Computed values

DFT (PBEsol) predicts that LiH2OCl [Pmma] has a unit cell volume of 108.7 Å³ and a number of atoms in the cell of 10.
mBEEF predicts that Zr4NiRu [I422] has a unit cell volume of 228.8 Å³ and a number of atoms in the cell of 12.
PW91 gives B1 ZrC a unit cell volume (8 atoms) of 104.4 Å³.
DFT (PBEsol) gives CaPt3Al2 [P6/mmm] a unit cell volume of 104.5 Å³ and a number of atoms in the cell of 6.
AM05 gives C15 CaPd2 [Fd-3m] a unit cell volume of 438.0 Å³ and a number of atoms in the cell of 24.
HSE06+D3 predicts that POBr3 [Pmn2_1] has a unit cell volume of 348.6 Å³ and a number of atoms in the cell of 10.
DFT (PBEsol) predicts that SnPb2SeTe2 [P-3m1] has a unit cell volume of 185.6 Å³, a number of atoms in the cell of 6 and a volume per atom of 30.93 Å³.
DFT-LDA gives Cu2InGaO4 [P-3m1] a unit cell volume of 95.83 Å³ and a number of formula units Z of 1.
r2SCAN meta-GGA gives Ta2Nb3TiC6 [Pm] a unit cell volume (12 atoms) of 132.6 Å³.
MS2 gives AlB2-type NbB2 [P6/mmm] a unit cell volume (3 atoms) of 27.42 Å³ and a volume per atom of 9.138 Å³.
r2SCAN meta-GGA predicts that Mg2In8Sn [P4/mmm] has a unit cell volume of 283.7 Å³, a number of formula units Z of 1 and a volume per atom of 25.79 Å³.
r2SCAN meta-GGA predicts that AcRh3Sn2 [P6/mmm] has a unit cell volume (6 atoms) of 123.9 Å³.
DFT (PBEsol) predicts that Cs3RbCu2AsP [Pm] has a unit cell volume of 252.0 Å³, a number of atoms in the cell of 8 and a volume per atom of 31.50 Å³.
revPBE+D3 gives La2O2Te [I4/mmm] a unit cell volume (Z = 2) of 217.1 Å³.
r2SCAN meta-GGA gives MnPS [Pmn2_1] a unit cell volume (6 atoms) of 104.4 Å³ and a volume per atom of 17.40 Å³.
r2SCAN meta-GGA predicts that Ba2Co5Ge4 [C2/m] has a unit cell volume (22 atoms) of 427.5 Å³ and a volume per atom of 19.43 Å³.
SevenNet-l3i5 (machine-learned potential) predicts that MnAu4Mg3 [I4/mmm] has a unit cell volume of 286.1 Å³ and a number of atoms in the cell of 16.
r2SCAN meta-GGA gives LuSi2 [I4_1/amd] a unit cell volume (12 atoms) of 218.5 Å³ and a volume per atom of 18.21 Å³.
r2SCAN meta-GGA predicts that CaPtSb [Pnma] has a unit cell volume (12 atoms) of 268.1 Å³.
OFR2 predicts that HfZrAu2 [P4mm] has a unit cell volume of 76.67 Å³ and a number of formula units Z of 1.
r2SCAN meta-GGA predicts that MoRh8 [I4/mmm] has a unit cell volume of 249.7 Å³ and a number of atoms in the cell of 18.
r²SCAN+SOC predicts that V3PdCu [I4mm] has a unit cell volume (Z = 2) of 131.7 Å³ and a volume per atom of 13.17 Å³.
DFT (PBEsol) gives MgZnS2 [P-4m2] a unit cell volume (4 atoms) of 83.36 Å³ and a volume per atom of 20.84 Å³.
r²SCAN+rVV10 gives KLiAgSbSeS3 [P1] a unit cell volume (8 atoms) of 198.6 Å³ and a volume per atom of 24.82 Å³.